DFT results

r²SCAN predicts that SrNiSn (P4/nmm) has a unit cell volume of 150.5 Å³ and a number of atoms in the cell of 6. r²SCAN gives K$_{2}$NaPrAs$_{2}$ (P$\bar{4}$m2) a volume of the conventional unit cell (6 atoms) of 194.2 Å³ and a volume per atom of 32.37 Å³. GGA-PBE predicts that thortveitite-type Sc$_{2}$Si$_{2}$O$_{7}$ has a unit cell volume of 259.2 Å³, a number of formula units Z of 2 and a volume per atom of 11.78 Å³. r²SCAN gives CaPt$_{3}$Al$_{2}$ (P6/mmm) a unit cell volume (Z = 1) of 105.7 Å³. r²SCAN predicts that SrOs$_{2}$O$_{6}$ (Amm2) has a volume of the unit cell of 238.7 Å³ and a number of formula units Z of 2. GGA-PBEsol gives Ba$_{2}$SrTiAl$_{2}$O$_{9}$ (P$\bar{3}$m1) a unit-cell volume of 176.7 Å³ and a number of atoms in the cell of 15. PET-OMat-S (machine-learned potential) gives Ta2NbCN2 (Imm2) a unit cell volume (24 atoms) of 284.0 Å³ and a volume per atom of 11.83 Å³. r2SCAN-L predicts that PdAu$_{2}$In (I$\bar{4}$m2) has a unit cell volume (Z = 2) of 143.5 Å³ and a volume per atom of 17.94 Å³.